First-principles data

orthorhombic Ti-W compound TiW (Pmma, No. 51) | DFT-r2SCAN | average Bader volume per Ti atom 11.5 Å^3 | average Bader volume per W atom 21.0 Å^3
hexagonal Ta-Co-Ga compound TaCoGa (P-6m2, No. 187) | DFT-r2SCAN | average Bader volume per Ta atom 14.4 Å^3 | average Bader volume per Co atom 13.7 Å^3 | average Bader volume per Ga atom 14.0 Å^3
orthorhombic manganese aluminum boride Mn5Al2B2 (Cmce, No. 64) | DFT-r2SCAN | average Bader volume per Mn atom 12.1 Å^3 | average Bader volume per Al atom 12.4 Å^3 | average Bader volume per B atom 8.6 Å^3
tetragonal bismuth aluminum ruthenium oxide BiAlRuO6 (P42nm, No. 102) | DFT-r2SCAN | average Bader volume per Bi atom 13.0 Å^3 | average Bader volume per Al atom 3.3 Å^3 | average Bader volume per Ru atom 10.5 Å^3 | average Bader volume per O atom 12.2 Å^3
orthorhombic La-Ir-Zn compound LaIr2Zn5 (Immm, No. 71) | DFT-r2SCAN | average Bader volume per La atom 21.8 Å^3 | average Bader volume per Ir atom 23.2 Å^3 | average Bader volume per Zn atom 15.0 Å^3
monoclinic Ag-Au-Ga compound AgAu4Ga2 (C2/m, No. 12) | DFT-r2SCAN | average Bader volume per Ag atom 17.3 Å^3 | average Bader volume per Au atom 20.6 Å^3 | average Bader volume per Ga atom 13.0 Å^3
MgF2 (Pbcn) | DFT-r2SCAN | average Bader volume per Mg atom 4.5 Å^3 | average Bader volume per F atom 13.8 Å^3
tetragonal Zr-Au-Zn compound Zr2AuZn (P4/mmm, No. 123) | DFT-r2SCAN | average Bader volume per Zr atom 16.0 Å^3 | average Bader volume per Au atom 24.1 Å^3 | average Bader volume per Zn atom 19.9 Å^3
rhombohedral sodium indium chloride NaInCl3 (R3, No. 146) | r²SCAN+rVV10 | average Bader volume per Na atom 9.3 Å^3 | average Bader volume per In atom 22.3 Å^3 | average Bader volume per Cl atom 33.6 Å^3
MgRh3In3 (R-3m) | DFT-r2SCAN | average Bader volume per Mg atom 6.0 Å^3 | average Bader volume per Rh atom 21.5 Å^3 | average Bader volume per In atom 18.5 Å^3
rhombohedral GaSiSe (R-3m, No. 166) | r²SCAN+rVV10 | average Bader volume per Ga atom 16.4 Å^3 | average Bader volume per Si atom 20.6 Å^3 | average Bader volume per Se atom 32.4 Å^3
hexagonal magnesium palladium antimonide MgPd2Sb (P63/mmc, No. 194) | DFT-r2SCAN | average Bader volume per Mg atom 6.1 Å^3 | average Bader volume per Pd atom 20.6 Å^3 | average Bader volume per Sb atom 24.5 Å^3